Simulation summary

With r2SCAN meta-GGA, we obtain for Hf4CuC3 in No. 194 a Hf 5d electron count per atom (filled states) of 2.9, a Cu 3d electron count per atom (filled states) of 9.6, a Cu 3d-band center vs. E_F (occupied states) of -3.31 eV, a C 2p electron count per atom (filled states) of 3.3 and a C 2p-band center vs. E_F (occupied states) of -3.24 eV.
Calculations on HfTiFeRu in No. 99 with r2SCAN meta-GGA yield a Hf 5d electron count per atom (filled states) of 3.1, a Hf 5d-band center vs. E_F (occupied states) of -2.64 eV, a Ti 3d electron count per atom (filled states) of 2.8, a Ti 3d-band center vs. E_F (occupied states) of -2.20 eV, a Fe 3d electron count per atom (filled states) of 6.9 and a Fe 3d-band center vs. E_F (occupied states) of -1.69 eV.